* CaPb2F6 (space group Immm, orthorhombic): GGA-PBEsol volume of the unit cell (Z = 2) 284.6 Å³
* RhNiSi4 (space group R-3m, rhombohedral): PET-OMat-S (machine-learned potential) volume of the unit cell (hexagonal axes) 257.5 Å³, number of atoms in the cell 18, volume per atom 14.31 Å³
* Nb5IrGa2 (space group I4/mmm): r2SCAN+SOC volume of the unit cell 266.5 Å³, number of atoms in the cell 16
* Rb2LiYCl6 (space group Fm-3m): mBEEF volume of the unit cell 1128 Å³, number of formula units Z 4, volume per atom 28.20 Å³
* Be6TeSe5 (space group Cm, monoclinic): LDA volume of the unit cell (24 atoms) 415.8 Å³
* Ti3C2N (space group P-3m1, trigonal): r²SCAN volume of the unit cell (6 atoms) 59.46 Å³
* YAl2Ge2 (space group P-3m1): PET-MAD-S 1.6 (machine-learned potential) volume of the unit cell (Z = 1) 103.7 Å³
* PdAl (space group P213, cubic): SevenNet-l3i5 (machine-learned potential) volume of the unit cell (8 atoms) 118.2 Å³